Computed values

Cs2NaRh3F12 in R-3m / r²SCAN / conduction-band density-of-states effective mass 13 m₀ / effective DOS N_c (T = 300 K) 1.2e+21 cm^-3 / energy separation between the two lowest conduction bands 0.00 eV / effective hole mass 8.8 m₀ / valence band DOS mass 23 m₀ / effective DOS N_v (T = 300 K) 2.8e+21 cm^-3
RbLi2Ga2B3O9 in P2/c, No. 13 / r²SCAN / conduction-band density-of-states effective mass 0.52 m₀ / effective DOS N_c (T = 300 K) 9.5e+18 cm^-3 / energy separation between the two lowest conduction bands 0.78 eV / effective hole mass 21 m₀ / valence band DOS mass 19 m₀ / effective DOS N_v (T = 300 K) 2.1e+21 cm^-3
Mn3Ni3Te2O16 in Cm, No. 8 / r2SCAN+U / conduction-band density-of-states effective mass 4.5 m₀ / effective DOS N_c (T = 300 K) 2.4e+20 cm^-3 / energy offset of the next same-spin conduction band 0.21 eV / absolute energy difference between the majority- and minority-spin conduction band edges 1.43 eV / effective hole mass 3.9 m₀ / valence band DOS mass 4.8 m₀
C3H9AlCl3P in P2_1/m, No. 11 / r2SCAN+rVV10 / conduction-band density-of-states effective mass 3.2 m₀ / effective DOS N_c (T = 300 K) 1.4e+20 cm^-3 / energy separation between the two lowest conduction bands 0.00 eV / effective hole mass 2.2 m₀ / valence band DOS mass 7.1 m₀ / effective DOS N_v (T = 300 K) 4.8e+20 cm^-3
Al2Ca5P6 in Pbam, No. 55 / r²SCAN / conduction-band density-of-states effective mass 0.81 m₀ / effective DOS N_c (T = 300 K) 1.8e+19 cm^-3 / energy separation between the two lowest conduction bands 0.00 eV / effective hole mass 0.65 m₀ / valence band DOS mass 2.8 m₀ / effective DOS N_v (T = 300 K) 1.2e+20 cm^-3
CdZnO2 in I-42d / r²SCAN / conduction-band density-of-states effective mass 0.095 m₀ / effective DOS N_c (T = 300 K) 7.4e+17 cm^-3 / energy separation between the two lowest conduction bands 4.89 eV / effective hole mass 1.6 m₀ / valence band DOS mass 2.1 m₀ / effective DOS N_v (T = 300 K) 7.8e+19 cm^-3
TiK2SeS2 in Cmcm, No. 63 / r2SCAN+rVV10 / conduction-band density-of-states effective mass 2.5 m₀ / effective DOS N_c (T = 300 K) 1e+20 cm^-3 / energy separation between the two lowest conduction bands 0.70 eV / effective hole mass 0.76 m₀ / valence band DOS mass 1.3 m₀ / effective DOS N_v (T = 300 K) 3.5e+19 cm^-3
Na3BN2 in P2_1/c, No. 14 / r²SCAN / conduction-band density-of-states effective mass 0.46 m₀ / effective DOS N_c (T = 300 K) 7.8e+18 cm^-3 / energy separation between the two lowest conduction bands 2.24 eV / effective hole mass 4.0 m₀ / valence band DOS mass 3.8 m₀ / effective DOS N_v (T = 300 K) 1.9e+20 cm^-3
CdCl6 in P-1, No. 2 / r2SCAN+rVV10 / conduction-band density-of-states effective mass 4.9 m₀ / effective DOS N_c (T = 300 K) 2.7e+20 cm^-3 / energy separation between the two lowest conduction bands 0.02 eV / effective hole mass 4.7 m₀ / valence band DOS mass 9.9 m₀ / effective DOS N_v (T = 300 K) 7.8e+20 cm^-3
Ag2CuAsO4 in P1 / r²SCAN / conduction-band density-of-states effective mass 1.4 m₀ / effective DOS N_c (T = 300 K) 4.2e+19 cm^-3 / energy separation between the two lowest conduction bands 3.58 eV / effective hole mass 3.5 m₀ / valence band DOS mass 5.6 m₀ / effective DOS N_v (T = 300 K) 3.3e+20 cm^-3
HfLiRbSe3 in Cmcm, No. 63 / r2SCAN+rVV10 / conduction-band density-of-states effective mass 2.1 m₀ / effective DOS N_c (T = 300 K) 7.6e+19 cm^-3 / energy separation between the two lowest conduction bands 0.06 eV / effective hole mass 0.44 m₀ / valence band DOS mass 0.70 m₀ / effective DOS N_v (T = 300 K) 1.5e+19 cm^-3
La2PdSe3 in Pnma / r2SCAN+rVV10 / conduction-band density-of-states effective mass 1.7 m₀ / effective DOS N_c (T = 300 K) 5.4e+19 cm^-3 / energy separation between the two lowest conduction bands 0.00 eV / effective hole mass 1.5 m₀ / valence band DOS mass 3.4 m₀ / effective DOS N_v (T = 300 K) 1.6e+20 cm^-3
NpNaK2Cl6 in P2_1/c, No. 14 / r2SCAN+rVV10 / conduction-band density-of-states effective mass 20 m₀ / effective DOS N_c (T = 300 K) 2.2e+21 cm^-3 / energy offset of the next same-spin conduction band 0.00 eV / absolute energy difference between the majority- and minority-spin conduction band edges 0.77 eV / valence band DOS mass 18 m₀ / effective DOS N_v (T = 300 K) 1.9e+21 cm^-3
KMoH2Br8 in P-1 / r2SCAN+U+rVV10 / conduction-band density-of-states effective mass 1.0 m₀ / effective DOS N_c (T = 300 K) 2.6e+19 cm^-3 / energy offset of the next same-spin conduction band 0.41 eV / absolute energy difference between the majority- and minority-spin conduction band edges 1.51 eV / effective hole mass 1.4 m₀ / valence band DOS mass 1.6 m₀
K3Dy2ErO6 in C2/m / r²SCAN / conduction-band density-of-states effective mass 1.5 m₀ / effective DOS N_c (T = 300 K) 4.5e+19 cm^-3 / energy separation between the two lowest conduction bands 0.76 eV
CaMn(SO4)2 in C2/m / r2SCAN+U / conduction-band density-of-states effective mass 4.9 m₀ / effective DOS N_c (T = 300 K) 2.8e+20 cm^-3 / energy offset of the next same-spin conduction band 0.07 eV / effective hole mass 5.7 m₀ / valence band DOS mass 6.6 m₀ / effective DOS N_v (T = 300 K) 4.3e+20 cm^-3